First-principles data

Compound, Space group, Case, Functional, Result
CaNaPS₄, "P2₁/m, no. 11", -, DFT-r2SCAN, electric field gradient Vzz at Na 0.50 ×10²¹ V/m²; EFG asymmetry parameter η at the Na site 0.15; magnitude of e²qQ/h at the Na site 1.25 MHz; highest ν_NQR(Na) 0.629 MHz; electric field gradient Vzz at Ca 1.74 ×10²¹ V/m²; EFG asymmetry parameter η at the Ca site 0.76
Mg₁₂Nd, "I4/mmm, no. 139", -, DFT-r2SCAN, ħΩ_p 4.3 eV; root-mean-square Fermi velocity 0.71 ×10⁶ m/s; spin-summed Fermi-level DOS 0.34 per eV per atom; electron-phonon interaction constant λel-ph 0.21; transport electron-phonon coupling constant 0.21; phonon energy at 50% of the integrated transport EPC strength λtr 16 meV
orthorhombic palladium monogermanide, -, -, SCAN, formation energy per atom -0.53 eV per atom
PdMnTe₃, "Pm, no. 6", -, r2SCAN+SOC, anisotropy constant K 1.34 MJ/m³; anisotropy field 11 T; magnetic hardness parameter 4.22; theoretical maximum energy product 19 kJ/m³; spin magnetization 0.31 T
Zn₃Ge₂Te₅, "R3m, no. 160", -, "an independent-particle absorption spectrum (r2SCAN, shifted to HSE06's gap)", calculated absorption onset offset E_onset − Eg 0.06 eV; double refraction for 589 nm light 0.394; refractive index at 589 nm 4.92
(010) CdLiCsO₂ surface, "P1̄, no. 2", slab thickness = 16.9 Å, r2SCAN+D4, conduction band minimum below the vacuum level 1.97 eV
CoTaHf, "Ima2, no. 46", -, DFT-r2SCAN, DOS at EF with SOC 0.86 per eV per atom; cohesive energy including spin-orbit coupling 6.21 eV per atom
HfLaSbO₆, "P3̄1c, no. 163", -, DFT-HSE06, calculated band-gap energy 5.45 eV